- wurtzite cadmium monoxide: r²SCAN + spin-orbit coupling (remark: The undoped crystal's own electrons and holes change the coefficient by 10 μV/K or more up to 10¹⁹ per cm³ at 300 K, up to 10²⁰ at 600 K and up to 10²⁰ at 900 K, and the second set's often at heavier doping and lower temperature too. Those values, of which some even have their sign reversed, hang on the gap, and on giving electrons and holes the same relaxation time. r2SCAN usually makes a gap too narrow. HSE06 gives these bands a gap of 1.10 eV) undoped conductivity over relaxation time (a, 300 K) 0.093 ×10¹⁸ per Ω m s, undoped conductivity over relaxation time (a, 600 K) 0.91 ×10¹⁸ per Ω m s, undoped conductivity over relaxation time (a, 900 K) 2.4 ×10¹⁸ per Ω m s, undoped conductivity over relaxation time (c, 300 K) 0.058 ×10¹⁸ per Ω m s, undoped conductivity over relaxation time (c, 600 K) 0.65 ×10¹⁸ per Ω m s, undoped conductivity over relaxation time (c, 900 K) 1.8 ×10¹⁸ per Ω m s
- Ba1 Pb1 Zn1 (space group P6$_3$/mmc, no. 194): r²SCAN + spin-orbit coupling (remark: The undoped crystal's own electrons and holes change the coefficient by 10 μV/K or more up to 10²⁰ per cm³ at 300 K, up to 10²⁰ at 600 K and up to 10²¹ at 900 K, and the second set's often at heavier doping and lower temperature too. Those values, of which some even have their sign reversed, hang on the overlap, and on giving electrons and holes the same relaxation time. r2SCAN can close a real gap) undoped conductivity over relaxation time (300 K) 28 ×10¹⁸ per Ω m s, undoped conductivity over relaxation time (600 K) 29 ×10¹⁸ per Ω m s, undoped conductivity over relaxation time (900 K) 32 ×10¹⁸ per Ω m s
- S1 Se1 Zr1 (space group P3m1, no. 156): r²SCAN + spin-orbit coupling (remark: The undoped crystal's own electrons and holes change the coefficient by 10 μV/K or more up to 10¹⁹ per cm³ at 900 K, and the second set's often at heavier doping and lower temperature too. Those values hang on the gap, and on giving electrons and holes the same relaxation time. r2SCAN usually makes a gap too narrow. HSE06 gives these bands a gap of 1.19 eV) undoped conductivity over relaxation time (600 K) 0.0040 ×10¹⁸ per Ω m s, undoped conductivity over relaxation time (900 K) 0.11 ×10¹⁸ per Ω m s
- Bi1 P1 Sr2 Zn1 (space group P2$_1$/m, no. 11): r²SCAN + spin-orbit coupling (remark: The undoped crystal's own electrons and holes change the coefficient by 10 μV/K or more up to 10¹⁸ per cm³ at 600 K and up to 10¹⁹ at 900 K, and the second set's often at heavier doping and lower temperature too. Those values hang on the gap, and on giving electrons and holes the same relaxation time. r2SCAN usually makes a gap too narrow) undoped conductivity over relaxation time (third, 300 K) 0.00014 ×10¹⁸ per Ω m s, undoped conductivity over relaxation time (third, 600 K) 0.033 ×10¹⁸ per Ω m s, undoped conductivity over relaxation time (third, 900 K) 0.24 ×10¹⁸ per Ω m s
- Ba4 Hf3 S10 (space group I4/mmm, no. 139): r²SCAN + spin-orbit coupling (remark: The undoped crystal's own electrons and holes change the coefficient by 10 μV/K or more up to 10¹⁹ per cm³ at 900 K, and the second set's often at heavier doping and lower temperature too. Those values hang on the gap, and on giving electrons and holes the same relaxation time. r2SCAN usually makes a gap too narrow. HSE06 gives these bands a gap of 1.43 eV) undoped conductivity over relaxation time (a, 600 K) 0.0017 ×10¹⁸ per Ω m s, undoped conductivity over relaxation time (a, 900 K) 0.065 ×10¹⁸ per Ω m s
- Cr1 O12 W3 (space group P1, no. 1): r²SCAN + spin-orbit coupling undoped conductivity over relaxation time (best conducting, 900 K) 9.1e-05 ×10¹⁸ per Ω m s, undoped conductivity over relaxation time (second, 900 K) 7.6e-05 ×10¹⁸ per Ω m s, undoped conductivity over relaxation time (third, 900 K) 6e-05 ×10¹⁸ per Ω m s
- C2 K2 Pt1 (space group P$\bar{3}$m1, no. 164): r²SCAN + spin-orbit coupling (remark: The undoped crystal's own electrons and holes change the coefficient by 10 μV/K or more up to 10¹⁸ per cm³ at 600 K and up to 10¹⁹ at 900 K, and the second set's often at heavier doping and lower temperature too. Those values hang on the gap, and on giving electrons and holes the same relaxation time. r2SCAN usually makes a gap too narrow. HSE06 gives these bands a gap of 1.32 eV) undoped conductivity over relaxation time (600 K) 0.015 ×10¹⁸ per Ω m s, undoped conductivity over relaxation time (900 K) 0.30 ×10¹⁸ per Ω m s
- ordered Cd$_{0.5}$Zn$_{0.5}$Te (space group Cm, no. 8): r²SCAN + spin-orbit coupling undoped conductivity over relaxation time (best conducting, 600 K) 2.6e-05 ×10¹⁸ per Ω m s, undoped conductivity over relaxation time (best conducting, 900 K) 0.0024 ×10¹⁸ per Ω m s, undoped conductivity over relaxation time (second, 600 K) 2.4e-05 ×10¹⁸ per Ω m s, undoped conductivity over relaxation time (second, 900 K) 0.0022 ×10¹⁸ per Ω m s, undoped conductivity over relaxation time (third, 600 K) 2.1e-05 ×10¹⁸ per Ω m s, undoped conductivity over relaxation time (third, 900 K) 0.0020 ×10¹⁸ per Ω m s